formula; space group; functional; result
C2H3CuClN; P2_1/m, monoclinic; rVV10; "volume of the unit cell 202.8 Å³; number of formula units Z 2"
GeLaPtSi; Amm2, orthorhombic; r2SCAN meta-GGA; "conventional cell volume (Z = 4) 326.4 Å³; volume per atom 20.40 Å³"
Al3Cu3Ni; R3m, rhombohedral; r2SCAN meta-GGA; "volume of the conventional unit cell (hexagonal axes, 21 atoms) 266.8 Å³; volume per atom 12.71 Å³"
In5PSb4; I-4; AM05; "unit-cell volume 656.2 Å³; number of atoms in the cell 20"
gold monoselenide (AuSe); C2/m, monoclinic; PBE0; "volume of the unit cell (Z = 4) 221.6 Å³; volume per atom 27.70 Å³"
As2PdSe6Tl2; P-3, trigonal; r2SCAN+rVV10; "unit cell volume 286.3 Å³; number of formula units Z 1"
BrClHf; C2/m, monoclinic; r2SCAN+rVV10; "volume of the unit cell 279.8 Å³; number of atoms in the cell 12"
YGaO2Se; P4mm; HSE06 hybrid DFT; "volume of the conventional unit cell 81.58 Å³; number of atoms in the cell 5"
Ba2O6PbSn; P4/mmm, tetragonal; DFT (PBEsol); unit cell volume (10 atoms) 148.7 Å³
CeCsS2; R-3m, rhombohedral; r2SCAN+rVV10; unit-cell volume (hexagonal axes, 12 atoms) 378.0 Å³
KNa3Co2O6; P1; r2SCAN meta-GGA; "unit cell volume 181.1 Å³; number of formula units Z 1"
B15BiCu16Se32; I-4, tetragonal; r2SCANh; unit cell volume (128 atoms) 2239 Å³
Ge7Ir2Si2V2; Imm2, orthorhombic; HSE06 hybrid DFT; "volume of the conventional unit cell 1012 Å³; number of atoms in the cell 52"
Ga5N8Sc3; P3m1, trigonal; DFT (PBEsol); "unit cell volume 198.6 Å³; number of formula units Z 1"
Mo2Se2Te4V; P3m1, trigonal; r2SCAN+rVV10; "cell volume 223.1 Å³; number of formula units Z 1; volume per atom 24.79 Å³"
Lu6O18Sc5Tl; Pm, monoclinic; HSE06 hybrid DFT; volume of the unit cell (30 atoms) 366.9 Å³